Simulation summary

crystal; symmetry; theory; remark; result
calcium manganite; #70; r²SCAN+U; -; "cell volume V 954.4 Å³; number of atoms in the cell 80"
Sb2GaP2As; #156; PBE; doubtful: it relaxed to a cell whose proportions differ from the given one's by over 8%; cell volume V (Z = 1) 183.9 Å³
FeAuSb4; #14; MACE-MPA-0 (machine-learned potential); -; cell volume V (Z = 2) 274.7 Å³
ScInTe2; #12; r²SCAN+SOC; -; "cell volume V 246.9 Å³; number of atoms in the cell 8"
CClF3; Cmc21; rVV10; -; cell volume V (20 atoms) 311.0 Å³
Na2RaSiO4; #121; r2SCAN; -; "cell volume V 234.4 Å³; number of atoms in the cell 16"
CdMnCrO4; #15; r²SCAN+U; -; cell volume V (Z = 4) 325.9 Å³
magnesium orthogermanate; #62; r²SCAN+rVV10; -; "cell volume V 301.8 Å³; number of formula units Z 4"